Simulation summary

[r2SCAN] Ga₂GeB₂O₈ [P2₁/c]: unit cell volume (26 atoms) = 233.5 Å³
[r2SCAN] BeSiAs2 [Pna21]: cell volume (Z = 4) = 303.5 Å³, volume per atom = 18.97 Å³
[PBEsol] Ag4CuAl5 [P4/mmm]: unit-cell volume = 155.8 Å³, number of atoms in the cell = 10
[r2SCAN] MoCrP₂ [P-6m2]: cell volume V (4 atoms) = 56.36 Å³